crystal  space group  method  result
Ba4As2S  I-42d  r²SCAN+rVV10 and r²SCAN  stiffness matrix element C11 76.4 GPa; stiffness matrix element C12 16.6 GPa; stiffness matrix element C13 15.3 GPa; stiffness matrix element C33 66.4 GPa; stiffness matrix element C44 16.5 GPa; stiffness matrix element C66 17.4 GPa
Ca1 Ga1 In1  P63mc  r2SCAN  stiffness matrix element C11 110 GPa; stiffness matrix element C12 37.7 GPa; stiffness matrix element C13 20.5 GPa; stiffness matrix element C33 80.0 GPa; stiffness matrix element C44 49.6 GPa
C4 Cr1 Ta2 Y1  Cmcm  r2SCAN  stiffness matrix element C44 65.8 GPa; stiffness matrix element C55 136 GPa; stiffness matrix element C66 158 GPa
Pd1 Sn1 Te3  C2/m  r²SCAN+rVV10  stiffness matrix element C44 17.6 GPa; stiffness matrix element C55 7.3 GPa; stiffness matrix element C66 8.0 GPa; stiffness matrix element C15 1.6 GPa; stiffness matrix element C25 0.0 GPa; stiffness matrix element C35 1.2 GPa
Ba4Au3  C2/m  r2SCAN  stiffness matrix element C46 1.3 GPa
Ga4 Pt2 Ti3  C2/m  r2SCAN  stiffness matrix element C44 60.3 GPa; stiffness matrix element C55 99.0 GPa; stiffness matrix element C66 75.6 GPa; stiffness matrix element C15 -17.2 GPa; stiffness matrix element C25 -28.5 GPa; stiffness matrix element C35 -10.9 GPa
Sc2Cr3Si4  P41212  r2SCAN  stiffness matrix element C11 231 GPa; stiffness matrix element C12 55.1 GPa; stiffness matrix element C13 35.7 GPa; stiffness matrix element C33 269 GPa; stiffness matrix element C44 93.6 GPa; stiffness matrix element C66 132 GPa
In5Ga2Sn  P-1  r2SCAN  stiffness matrix element C44 13.0 GPa; stiffness matrix element C55 21.7 GPa; stiffness matrix element C66 13.8 GPa; stiffness matrix element C14 -0.6 GPa; stiffness matrix element C15 -1.8 GPa; stiffness matrix element C16 2.7 GPa
Mg8 Pd2 Rh1  Immm  r2SCAN  stiffness matrix element C44 40.8 GPa; stiffness matrix element C55 48.4 GPa; stiffness matrix element C66 37.4 GPa
beta-MoO3  P21/c  r2SCAN  stiffness matrix element C11 85.1 GPa; stiffness matrix element C12 10.1 GPa; stiffness matrix element C13 25.4 GPa; stiffness matrix element C22 67.9 GPa; stiffness matrix element C23 -19.0 GPa; stiffness matrix element C33 171 GPa
NaSn(C2O4)F·H2O  P-1  r²SCAN+rVV10  stiffness matrix element C45 -1.8 GPa; stiffness matrix element C46 -3.3 GPa; stiffness matrix element C56 -7.3 GPa
In1 O1 Sc3  Imma  r2SCAN  stiffness matrix element C44 67.8 GPa; stiffness matrix element C55 58.6 GPa; stiffness matrix element C66 79.0 GPa
C14H12CuN2O8S2  P-1  r²SCAN+rVV10  stiffness matrix element C24 0.8 GPa; stiffness matrix element C25 -2.9 GPa; stiffness matrix element C26 3.5 GPa; stiffness matrix element C34 -0.8 GPa; stiffness matrix element C35 -7.2 GPa; stiffness matrix element C36 1.2 GPa
ScTi4Rh5  P4/mmm  r2SCAN  stiffness matrix element C11 209 GPa; stiffness matrix element C12 137 GPa; stiffness matrix element C13 177 GPa; stiffness matrix element C33 236 GPa; stiffness matrix element C44 55.4 GPa; stiffness matrix element C66 52.2 GPa
As1 Cr1 Rh1  P-62m  r2SCAN  stiffness matrix element C11 263 GPa; stiffness matrix element C12 126 GPa; stiffness matrix element C13 114 GPa; stiffness matrix element C33 220 GPa; stiffness matrix element C44 68.0 GPa
GeSiSe3  C2/m  r²SCAN+rVV10  stiffness matrix element C44 14.0 GPa; stiffness matrix element C55 16.8 GPa; stiffness matrix element C66 10.9 GPa; stiffness matrix element C15 2.4 GPa; stiffness matrix element C25 -8.3 GPa; stiffness matrix element C35 0.3 GPa
C1 Hf1 Ti1  Pmmn  r2SCAN  stiffness matrix element C44 86.1 GPa; stiffness matrix element C55 79.3 GPa; stiffness matrix element C66 123 GPa
olivine LiMnPO4  -  r²SCAN+U  stiffness matrix element C11 140 GPa; stiffness matrix element C12 69.9 GPa; stiffness matrix element C13 52.4 GPa; stiffness matrix element C22 172 GPa; stiffness matrix element C23 48.3 GPa; stiffness matrix element C33 172 GPa
Rh4 Sr3 Zn2  C2/m  r2SCAN  stiffness matrix element C46 6.5 GPa
Au2 Mn1 Zn1  Fm-3m  r2SCAN  stiffness matrix element C11 134 GPa; stiffness matrix element C12 123 GPa; stiffness matrix element C44 58.2 GPa
MgPdCuAl  F-43m  r2SCAN  stiffness matrix element C11 156 GPa; stiffness matrix element C12 104 GPa; stiffness matrix element C44 79.4 GPa
C1 N2 Zn1  R-3m  r2SCAN  stiffness matrix element C11 161 GPa; stiffness matrix element C12 72.0 GPa; stiffness matrix element C13 83.0 GPa; stiffness matrix element C33 421 GPa; stiffness matrix element C44 10.6 GPa; stiffness matrix element C14 0.3 GPa
Bi2 Fe1 O6 Ti1  P1  r²SCAN+U  stiffness matrix element C24 23.5 GPa; stiffness matrix element C25 -15.9 GPa; stiffness matrix element C26 -10.0 GPa; stiffness matrix element C34 9.2 GPa; stiffness matrix element C35 -13.1 GPa; stiffness matrix element C36 -0.5 GPa
Sc3NiPd2  P4/mmm  r2SCAN  stiffness matrix element C11 173 GPa; stiffness matrix element C12 88.7 GPa; stiffness matrix element C13 95.0 GPa; stiffness matrix element C33 171 GPa; stiffness matrix element C44 45.5 GPa; stiffness matrix element C66 47.0 GPa